{"formula": "Cu2HgSiTe4(001) covered by titanium(0001)", "xc": "r2SCAN+rVV10", "minimum interfacial distance [Å]": 2.44, "interfacial dipole [eV]": 0.19}
{"formula": "iridium triphosphide (100) covered by silver(100)", "xc": "r2SCAN+rVV10", "minimum interfacial distance [Å]": 2.49, "interfacial dipole [eV]": -0.841}
{"formula": "I4/mcm Mo2B(101) on F-43m GaSb(110)", "xc": "r2SCAN+rVV10", "minimum interfacial distance [Å]": 2.10, "interfacial dipole [eV]": -0.351}
{"formula": "AlInN2(100) [wurtzite (11-20)] covered by dititanium oxide (01-11)", "xc": "r2SCAN+rVV10", "minimum interfacial distance [Å]": 1.87, "interfacial dipole [eV]": 0.04}
{"formula": "tungsten disulfide (0001) covered by ditantalum nitride (0001)", "xc": "r2SCAN+rVV10", "minimum interfacial distance [Å]": 2.47, "interfacial dipole [eV]": 0.318}
{"formula": "Pbcn Mo2C(010) on P21/c La2Si2O7(001)", "xc": "r2SCAN+rVV10", "minimum interfacial distance [Å]": 2.08}
{"formula": "Ba3GeO(010) covered by gold(111)", "xc": "r2SCAN+rVV10", "minimum interfacial distance [Å]": 3.12, "interfacial dipole [eV]": 3.05}
{"formula": "LaNi2(111) covered by gold(111)", "xc": "r2SCAN+rVV10", "minimum interfacial distance [Å]": 2.65, "contact potential [eV]": 1.82}